Computed values

SrZnSi (space group P63/mmc), on the lattice of BaZnSi by HSE12s -> mean density of states in a window of roughly ±0.2 eV centred on E_F 0.193 states/eV per atom
Cs2TlScCl6 (space group P4/mmm) by DFT-LDA -> mean density of states in a window of roughly ±0.2 eV centred on E_F 0.165 states/eV per atom
ScLaPt2Al2 (space group P-3m1), at 4 GPa by r2SCAN+SOC -> mean density of states in a window of roughly ±0.2 eV centred on E_F 0.604 states/eV per atom
ordered Pd4Se0.5S0.5 (space group P-4, #81), +1.6% [100] uniaxial strain by BEEF-vdW -> mean density of states in a window of roughly ±0.2 eV centred on E_F 0.513 states/eV per atom
Li7Ag2 (space group P-31m) by DFT (PBEsol) -> mean density of states in a window of roughly ±0.2 eV centred on E_F 0.368 states/eV per atom
zirconium trialuminide (Al3Zr) (space group P4/mmm, #123) by DFT-LDA -> mean density of states in a window of roughly ±0.2 eV centred on E_F 0.671 states/eV per atom, ⟨v_F⟩ 4.560 10⁵ m/s
Fe5 Ni1 Pd1 Pt3 (space group P4mm, #99), (110) surface plane, t_film = 7.5 Å by HSE06 hybrid DFT -> mean density of states in a window of roughly ±0.2 eV centred on E_F 0.325 states/eV per atom, near-E_F spin polarization -23.04 %, largest single-site spin moment (m_max) 3.536 Bohr magnetons
Ta4WC5, (100) film, about 14 Å thick ({211} on the underlying cubic axes), with Hf for the outermost Ta by HSE06 hybrid DFT -> mean density of states in a window of roughly ±0.2 eV centred on E_F 0.257 states/eV per atom
BaRhAu2 (space group R-3m) by BEEF-vdW -> mean density of states in a window of roughly ±0.2 eV centred on E_F 0.634 states/eV per atom, ⟨v_F⟩ 4.446 10⁵ m/s
Ir5 Ti6 W1 (space group Cmmm, #65), (010) surface plane, t_film = 19.3 Å by HSE06 hybrid DFT -> mean density of states in a window of roughly ±0.2 eV centred on E_F 0.382 states/eV per atom
Mn2B3 (space group Cmcm), no spin by DFT (PBEsol) -> mean density of states in a window of roughly ±0.2 eV centred on E_F 1.115 states/eV per atom, E − E_FM (FM-initialized reference) 157.6 meV per Mn atom
Al4AsS3 (space group I4/mmm), +3.6% uniaxial strain along [001] by TM -> mean density of states in a window of roughly ±0.2 eV centred on E_F 0.316 states/eV per atom, total energy per atom referenced to zero strain 8.035 meV per atom, uniaxial stress (+ tensile, − compressive) 4.021 GPa
Al3 Co1 Pt1 Ru1 (space group P4mm, #99), +3% biaxial (001) strain at constant perpendicular cell length by r2SCAN meta-GGA -> mean density of states in a window of roughly ±0.2 eV centred on E_F 0.298 states/eV per atom, near-E_F spin polarization -2.54 %, largest single-site spin moment (m_max) 0.783 Bohr magnetons
Ir2 Mg4 Sc3 Y1 (space group Amm2, #38) by r2SCAN meta-GGA -> mean density of states in a window of roughly ±0.2 eV centred on E_F 0.455 states/eV per atom
TaGeSi (space group C2/m) by r2SCAN meta-GGA -> mean density of states in a window of roughly ±0.2 eV centred on E_F 0.256 states/eV per atom, orientation-averaged ρλ product 13.57 10⁻¹⁶ Ω m²
In2Sn7 (space group P-31m), +1% biaxial strain in the (0001) plane, other dimensions held by DFT (PBEsol) -> mean density of states in a window of roughly ±0.2 eV centred on E_F 0.450 states/eV per atom, ⟨σ_∥⟩ (tension positive) 1.192 GPa
CaPdNiP2 (space group I-4m2), +1.2% uniaxial strain along [001] by rSCAN -> mean density of states in a window of roughly ±0.2 eV centred on E_F 0.430 states/eV per atom
Ni1 Se4 Y5 (space group I4/m, #87), +0.8% (001) biaxial strain by r2SCAN+rVV10 -> mean density of states in a window of roughly ±0.2 eV centred on E_F 0.679 states/eV per atom, total energy per atom referenced to zero strain 1.730 meV per atom, ⟨σ_∥⟩ (tension positive) 1.376 GPa
Ca2 Co2 Cu1 O5 (space group Amm2, #38) by DFT-LDA (remark: doubtful) -> mean density of states in a window of roughly ±0.2 eV centred on E_F 0.769 states/eV per atom, near-E_F spin polarization -66.90 %
Fe4 Si3 Ti1 (space group P4/mmm, #123) by AM05 -> mean density of states in a window of roughly ±0.2 eV centred on E_F 0.259 states/eV per atom
ScPt7 (space group Fm-3m) by r2SCAN meta-GGA -> mean density of states in a window of roughly ±0.2 eV centred on E_F 1.020 states/eV per atom
orthorhombic iron tetraboride, (001) surface plane, t_film = 9.0 Å by DFT (PBEsol) -> mean density of states in a window of roughly ±0.2 eV centred on E_F 0.259 states/eV per atom, near-E_F spin polarization -7.19 %, largest single-site spin moment (m_max) 0.810 Bohr magnetons
Si1 Ta1 (space group I4_1/amd, #141), constrained to the TaAl lattice by r2SCAN meta-GGA -> mean density of states in a window of roughly ±0.2 eV centred on E_F 0.659 states/eV per atom, ⟨v_F⟩ 4.905 10⁵ m/s, direction-averaged Drude plasma frequency 5.914 eV, ħω_p,ab 5.977 eV, intraband plasma frequency ω_p (E ∥ c) 5.786 eV, orientation-averaged ρλ product 8.959 10⁻¹⁶ Ω m²
Al1 Au1 La1 (space group P-6m2, #187) by optB88-vdW -> mean density of states in a window of roughly ±0.2 eV centred on E_F 0.942 states/eV per atom, ⟨v_F⟩ 3.237 10⁵ m/s, arithmetic mean of the Voigt and Reuss shear moduli 29.14 GPa, isotropic Young's modulus in the Voigt–Reuss–Hill (VRH) scheme 76.83 GPa, single-crystal elastic constant C11 137.9 GPa, single-crystal elastic constant C12 65.97 GPa